Q: What does r2SCAN meta-GGA give for Mn<sub>8</sub>WZr<sub>3</sub> (P1, #1)?
A: The total magnetic moment per atom is 0.04 μB per atom.

Task: estimate the rigid-ion Morse (force field) result for zinc metasilicate (R3c, #161).
Answer: elastic stiffness c44 50.61 GPa, highest zone-center phonon frequency of the computed cell 935.7 cm-1, polycrystalline Poisson's ratio ν (Hill average) 0.326, aggregate compressional wave velocity V<sub>P</sub> 7.390 km s⁻¹, polycrystalline shear wave velocity 3.758 km s⁻¹ and Debye temperature derived from elastic moduli 606.2 K

Task: estimate the r2SCAN meta-GGA result for orthorhombic zinc tin nitride (Pna2<sub>1</sub>, #33).
Answer: static ε<sub>r</sub> 12.6

Task: estimate the r2SCAN+rVV10 result for the Pt(100)/ZrPtGe(001) interface, lattice match 2.
Answer: separation work 4.56 J/m^2, minimum interfacial distance 2.39 Å and contact potential difference 1.29 eV

Task: estimate the DFT (PBEsol) result for a thin film exposing the (11-20) face of TiTa<sub>3</sub>C<sub>4</sub> (about 8 Å thick ({110} on the underlying cubic axes), with V for the outermost Ta).
Answer: work function φ 4.24 eV

Task: estimate the r2SCAN meta-GGA result for Sn<sub>2</sub>Co<sub>4</sub>ScGe<sub>4</sub> (I-42m, #121).
Answer: Sc 3d electron count per atom (filled states) 1.8, occupied Sc 3d band centre relative to E<sub>F</sub> -2.58 eV, Co 3d electron count per atom (filled states) 8.1, occupied Co 3d band centre relative to E<sub>F</sub> -2.16 eV, Sn 5s electron count per atom (filled states) 1.4 and occupied Sn 5s band centre relative to E<sub>F</sub> -8.19 eV

Task: estimate the r2SCAN meta-GGA result for BaCa2Al (P4mm).
Answer: bandwidth of hyperbolic dispersion 0.00 eV and average interband dielectric loss factor ε″ over the 800–2500 nm band 41

Q: What does r2SCAN+rVV10 give for 1L WS<sub>2</sub> in contact with Cr(110)?
A: The unrelaxed work of separation W<sub>sep</sub> is 1.68 J/m^2, the interface distance d is 2.16 Å, the contact work function is 5.12 eV and the ΔE<sub>vac</sub> on adding the sheet is -0.556 eV.

Q: What does r2SCAN meta-GGA give for CuNi<sub>9</sub>Ti<sub>2</sub> (P4/mmm, #123)?
A: The mean Bader atomic volume of titanium is 8.8 Å³, the mean Bader atomic volume of nickel is 11.8 Å³ and the mean Bader atomic volume of copper is 10.7 Å³.

Task: estimate the r2SCAN meta-GGA result for AlRu<sub>2</sub>La<sub>2</sub> (Cmce, #64).
Answer: ε<sub>2</sub> at 3 eV excluding the intraband (Drude) term 19 and ε<sub>2</sub> at 5 eV excluding the intraband (Drude) term 7.0

Q: What does r2SCAN meta-GGA give for Pt<sub>4</sub>PdNi<sub>7</sub> (P-1, #2)?
A: The magnetic polarization J is 0.58 T and the spin polarization at E<sub>F</sub> is -72 %.

Q: What does r2SCAN meta-GGA give for TaLiSiO<sub>5</sub> (C2/c, #15) (remark: has imaginary modes)?
A: The ε<sub>∞</sub> is 3.48, the real part of the refractive index is 1.87, the birefringence magnitude is 0.145, the reflectivity below the band gap is 0.091, the electronic polarisability is 10.3 Å³ per formula unit and the highest polar LO phonon frequency is 1075 cm-1.